We ran MACE-MPA-0 (machine-learned potential) on InCu7O4 [P2/m] and found that its unit cell volume is 170.9 Å³, its number of atoms in the cell is 12 and its volume per atom is 14.24 Å³.

We ran HSE03 on tetragonal Ta8Au intermetallic [No. 139] and found that its unit cell volume is 323.2 Å³, its number of atoms in the cell is 18 and its volume per atom is 17.95 Å³.

We ran EAM (force field) on tetragonal Pd3Fe intermetallic [No. 123] (remark: not the ground state) and found that its unit cell volume is 56.13 Å³ and its number of formula units Z is 1.

We ran HISS on Ca2PbSb2 [Immm] and found that its unit cell volume is 303.5 Å³ and its number of formula units Z is 2.

We ran r2SCAN-L on hexagonal HfTaCSb [No. 187] and found that its unit cell volume is 132.8 Å³, its number of formula units Z is 2 and its volume per atom is 16.60 Å³.

When cubic Pt7Zn intermetallic [No. 225] is calculated with DFT-r2SCAN, the unit cell volume is 481.3 Å³ and the number of formula units Z is 4.

We ran DFT-r2SCAN on TiNb2Te4 [C2/m] and found that its unit cell volume is 345.4 Å³ and its number of atoms in the cell is 14.

When tetragonal K4InBr5 (potassium indium bromide) [No. 87] is calculated with DFT-PBEsol, the unit cell volume (20 atoms) is 699.5 Å³.